Simulation summary

Compound; Space group; Case; Functional; Remark; Result
La2Ni4AlSi; P-3m1; -; r²SCAN; -; "spectral width of the hyperbolic regime 0.00 eV; average interband ε₂ between 800 and 2500 nm 27"
CaPdVO5; P-1, triclinic; at 300 K; r²SCAN; -; "phonon frequency below which 50% of the heat is carried for a grain size of 100 nm 79 cm-1; phonon frequency below which 90% of the heat is carried for a grain size of 100 nm 441 cm-1"
Ca3Zn4Sn2; C2/m, monoclinic; -; r²SCAN; -; "number of electrons in occupied 3d states per Zn atom 10; barycentre of the filled part of the Zn 3d band referenced to the Fermi energy -7.55 eV; number of electrons in occupied 5s states per Sn atom 1.7; barycentre of the filled part of the Sn 5s band referenced to the Fermi energy -7.58 eV; number of electrons in occupied 5p states per Sn atom 4.3; barycentre of the filled part of the Sn 5p band referenced to the Fermi energy -2.24 eV"
Fe2SbI8; Cm, monoclinic; -; r2SCAN+U+rVV10; -; band center ε_5p − E_VBM of occupied I states -1.83 eV
Na3RhO4; P2/c, monoclinic; -; HSE; -; "maximum absolute local magnetic moment on Rh (atomic-sphere integration) 0.93 μB; maximum absolute local magnetic moment on O (atomic-sphere integration) 0.23 μB"
La3O2Se2; C2/m, monoclinic; -; r²SCAN; -; "shortest La–O distance 2.34 angstrom; shortest La–Se distance 2.99 angstrom"
AlRh2NiC; P4/mmm; -; DFT-LDA; -; density of states N(E) averaged over approximately EF ± 0.2 eV 0.655 states/eV per atom
cubic YH2(111) on a rhombohedral BaTiF6(11-20) substrate; -; -; r2SCAN+rVV10; -; "shortest distance across the interface 2.18 angstrom; interface dipole barrier -1.56 eV"
V9O22; P-1, triclinic; -; r2SCAN+U; -; E_f -2.28 eV atom⁻¹
Ag4NiAu; P4/mmm, tetragonal; -; WC; -; density of states N(E) averaged over approximately EF ± 0.2 eV 0.468 states/eV per atom
Cu(001) on MgGa2O4(001) (spinel structure); -; -; r2SCAN+rVV10; this method failed a lab check: a work of adhesion's change between two substrates; "ideal work of separation 0.92 J m-2; adhesion energy Wad (capped at twice the metal's surface energy) 0.92 J m-2; equilibrium wetting angle θeq 123 degrees"
V in contact with InP(001); -; -; r²SCAN; -; interface energy E_int -0.539 J m-2
Li2ScAlS4; Imma, orthorhombic; -; r²SCAN; -; "hole effective mass along [100] 0.49 m_0; effective mass of holes in the c direction 1.2 m_0; mh* (∥ b) 2.7 m_0"
Y2Ti3O9; Pnma, orthorhombic; -; r2SCAN shifted to the HSE06 gap; -; "real part of the refractive index for E ∥ a at 589 nm 2.33; refractive index for 589 nm light polarised parallel to the b-axis 2.34; n (E ∥ c, λ = 589 nm) 2.32"
Ti2PtAl; P4/mmm, tetragonal; -; r²SCAN; -; bulk elastic modulus 160 GPa
Mg2GeSi2O8; C2/m, monoclinic; (001) surface, 7.6 Å film; optB88-vdW; -; calculated E_gap 2.23 eV
AgIr4S8; C2/m, monoclinic; -; r²SCAN; -; "number of electrons in occupied 4d states per Ag atom 9.8; barycentre of the filled part of the Ag 4d band referenced to the Fermi energy -3.45 eV; number of electrons in occupied 5d states per Ir atom 7.5; barycentre of the filled part of the Ir 5d band referenced to the Fermi energy -3.19 eV; number of electrons in occupied 3p states per S atom 4.4; barycentre of the filled part of the S 3p band referenced to the Fermi energy -4.36 eV"
tetragonal ZrSiSe(001) on a cubic TiW(100) [bcc (100)] substrate; -; -; r2SCAN+rVV10; -; "ideal work of separation 1.80 J m-2; shortest distance across the interface 2.44 angstrom; contact potential Vc 1.10 eV"
Ca2P2O7 (calcium pyrophosphate); C2/m, monoclinic; -; r²SCAN; -; "average Ca Bader charge 1.66 e; average P Bader charge 3.89 e; average O Bader charge -1.59 e"
Ti6WFe5; Immm; -; r²SCAN; -; "number of electrons in occupied 3d states per Ti atom 2.9; barycentre of the filled part of the Ti 3d band referenced to the Fermi energy -1.78 eV; number of electrons in occupied 5d states per W atom 5.3; barycentre of the filled part of the W 5d band referenced to the Fermi energy -1.78 eV; number of electrons in occupied 3d states per Fe atom 6.9; barycentre of the filled part of the Fe 3d band referenced to the Fermi energy -1.98 eV"
Y5Mo2C7; Cmmm, orthorhombic; -; r²SCAN; -; "intraband plasma frequency 2.36 eV; root-mean-square Fermi velocity 3.56 ×10⁵ m/s; ρ·λ 35.2 ×10⁻¹⁶ Ω m²; lowest Drude plasma frequency 1.33 eV; plasma frequency along the direction where it is highest 3.02 eV; resistivity–mean free path product along the best axis 21.8 ×10⁻¹⁶ Ω m²"
NbGeO4; Cmmm; -2% biaxial strain in the (001) plane; r²SCAN; -; "density of states N(E) averaged over approximately EF ± 0.2 eV 0.226 states/eV per atom; strain energy 13.02 meV/atom; mean biaxial stress (tension positive) -9.733 GPa"
Sc2Mg; Cmcm; -; r²SCAN; -; "σ_abs/V for a small spherical nanoparticle in water at λ = 400–700 nm 22 μm²/μm³; σ_abs/V for a small spherical nanoparticle in water at λ = 700–1350 nm 5.3 μm²/μm³"
Ni2SiO4; Fd-3m; Re substituting for Si, 1 in 8; rev-vdW-DF2; doubtful; "total spin moment per cell 29 μB; maximum local spin moment 1.547 μB"